Computed values

| compound | space group | system | method | remark | result |
|---|---|---|---|---|---|
| BaMg2InGa | I4mm | - | r2SCAN meta-GGA | - | Drude plasma energy 4.6 eV; ⟨v_F²⟩^(1/2) 0.74 ×10⁶ m/s; spin-summed density of states at the Fermi energy 0.41 per eV per atom; electron–phonon mass-enhancement parameter λ 0.33; λ_tr 0.32; phonon energy ħω where cumulative λ_tr(ω) reaches λ_tr/2 11 meV |
| iron monoaluminide | P4/mmm | dilute limit of S doping | r2SCAN meta-GGA | it replaces Fe | ΔH_sol at saturation 3.17 eV; relaxation volume ΔV_rel 5.5 Å³ per solute atom |
| zinc-blende germanium carbide | - | - | PET-OMAD-S (machine-learned potential) | - | bulk elastic modulus 178 GPa |
| NbSi5C6 | P3m1 | - | r2SCAN+D3(BJ)-ATM | - | D(E) averaged from about 0.4 eV below to about 0.4 eV above E_F 0.181 states/eV per atom |
| MgYPt6 | P4/mmm | neutral antisite Pt on the Y sublattice, 32 atoms per supercell, pure elements as reference | PET-OMat-S (machine-learned potential) | - | formation energy 4.10 eV |
| non-crystalline Ge-Se-Te-Sb (30 at.% Se, 23 at.% Te and 13 at.% Sb, balance Ge) | - | - | r2SCAN+rVV10 | a learned potential made the glass | specific mass 5.17 g/cc |
| TiVCoAl | F-43m | - | r2SCAN meta-GGA | - | magnetisation μ_0M 0.64 T |
| Ta2NbVN4 | P4mm | - | MACE-MPA-0 (machine-learned potential) | not the ground state; without LO-TO splitting | ω_max(Γ) 594 1/cm |